Calculated properties

compound	symmetry	theory	result	experiment
orthorhombic ZnMn2F6	No. 58	r²SCAN+U	E above hull 32 meV atom⁻¹; density 4.00 g cm⁻³	-
monoclinic VClF	No. 12	r²SCAN+U+rVV10	E above hull 69 meV atom⁻¹; density 3.45 g cm⁻³	-
MnHfF6	C2/m	r²SCAN+U+rVV10	E above hull 86 meV atom⁻¹; density 5.28 g cm⁻³; spin-orbit-corrected formation energy per atom -3.576 eV per atom	MnHfF6 (Fm-3m): density 4.25 g/cm³ (X-ray density, X-ray powder diffraction)
ZnGaAlTeSe3	P1	r²SCAN+rVV10	E above hull 29 meV atom⁻¹; atomization energy per atom 3.49 eV per atom; density 4.92 g cm⁻³; spin-orbit-corrected formation energy per atom -0.757 eV per atom	-
monoclinic Bi2CuPdO6	No. 14	r²SCAN+U	E above hull 63 meV atom⁻¹; density 8.96 g cm⁻³; spin-orbit-corrected formation energy per atom -0.908 eV per atom	-
orthorhombic Rb2Te3	No. 62	r²SCAN+rVV10	E above hull 0.0 meV atom⁻¹; atomization energy per atom 2.71 eV per atom; density 4.60 g cm⁻³; spin-orbit-corrected formation energy per atom -0.870 eV per atom	-
alluaudite Na2Fe3(PO4)3	-	r²SCAN+U	E above hull 0.0 meV atom⁻¹; density 3.77 g cm⁻³	-
C22H4F8O2	P-1	r²SCAN+rVV10	E above hull 296 meV atom⁻¹; atomization energy per atom 5.80 eV per atom; density 2.03 g cm⁻³	-
monoclinic K2PbVCl8	No. 10	r²SCAN+U+rVV10	E above hull 120 meV atom⁻¹; density 2.92 g cm⁻³; spin-orbit-corrected formation energy per atom -1.516 eV per atom	-
triclinic NbSeO5	No. 1	r²SCAN+rVV10	E above hull 56 meV atom⁻¹; atomization energy per atom 5.14 eV per atom; density 4.40 g cm⁻³	-
tetragonal tetraphosphorus trisulfide diiodide	No. 122	r²SCAN+rVV10	E above hull 0.0 meV atom⁻¹; atomization energy per atom 3.08 eV per atom; density 3.06 g cm⁻³; spin-orbit-corrected formation energy per atom -0.149 eV per atom	-
monoclinic ordered Sn0.25Ge0.75Se	No. 6	r²SCAN+rVV10	E above hull 30 meV atom⁻¹; atomization energy per atom 3.58 eV per atom; density 5.53 g cm⁻³; spin-orbit-corrected formation energy per atom -0.268 eV per atom	-
tetragonal CuFeRhO4	No. 91	r²SCAN+U	E above hull 43 meV atom⁻¹; density 6.37 g cm⁻³	-
monoclinic CeYCl5	No. 11	r²SCAN+U	E above hull 2 meV atom⁻¹; density 3.66 g cm⁻³	-
orthorhombic CsCuBeS2	No. 67	DFT-r2SCAN	E above hull 17 meV atom⁻¹; atomization energy per atom 3.87 eV per atom; density 3.98 g cm⁻³	-
Fe2ScI8	C2/m	r²SCAN+U+rVV10	E above hull 88 meV atom⁻¹; density 4.60 g cm⁻³; spin-orbit-corrected formation energy per atom -0.656 eV per atom	-
monoclinic NaCuTiSe3	No. 11	DFT-r2SCAN	E above hull 0.0 meV atom⁻¹; atomization energy per atom 3.96 eV per atom; density 4.91 g cm⁻³	-
monoclinic Na4P2Se6	No. 12	r²SCAN+rVV10	E above hull 0.0 meV atom⁻¹; atomization energy per atom 3.16 eV per atom; density 3.43 g cm⁻³	-
Fr3K(TeO3)2	P-3m1	r²SCAN+rVV10	E above hull 0.0 meV atom⁻¹; density 5.85 g cm⁻³; spin-orbit-corrected formation energy per atom -1.629 eV per atom	-
orthorhombic CsLaCdPo3	No. 63	r²SCAN+rVV10	E above hull 0.0 meV atom⁻¹; atomization energy per atom 3.43 eV per atom; density 6.78 g cm⁻³; spin-orbit-corrected formation energy per atom -1.063 eV per atom	-
ternary skutterudite Rh2Ge3S3	-	DFT-r2SCAN	E above hull 0.0 meV atom⁻¹; atomization energy per atom 4.54 eV per atom; density 6.00 g cm⁻³	RhGe1.5S1.5 (alloy, skutterudite-type, ordered anions, R-3): density 6.09 g/cm³ (298 K, X-ray density)
monoclinic Li2NiCo(PO4)2	No. 11	r²SCAN+U	E above hull 0.0 meV atom⁻¹; density 3.82 g cm⁻³	-
rhombohedral K2La2IrO7	No. 167	DFT-r2SCAN	E above hull 0.0 meV atom⁻¹; atomization energy per atom 5.39 eV per atom; density 6.03 g cm⁻³; spin-orbit-corrected formation energy per atom -2.348 eV per atom	-
monoclinic Ba3V4O13	No. 15	DFT-r2SCAN	E above hull 2 meV atom⁻¹; atomization energy per atom 6.04 eV per atom; density 4.05 g cm⁻³	-
RbKNp2Cl8	P-1	r²SCAN+rVV10	E above hull 75 meV atom⁻¹; atomization energy per atom 4.25 eV per atom; density 4.14 g cm⁻³; spin-orbit-corrected formation energy per atom -2.367 eV per atom	-
monoclinic lithium magnesium orthosilicate	No. 14	DFT-r2SCAN	E above hull 0.0 meV atom⁻¹; atomization energy per atom 5.43 eV per atom; density 2.59 g cm⁻³	-
trirutile-type lithium hexafluoromolybdate(IV)	-	r²SCAN+U	E above hull 0.0 meV atom⁻¹; density 3.74 g cm⁻³	-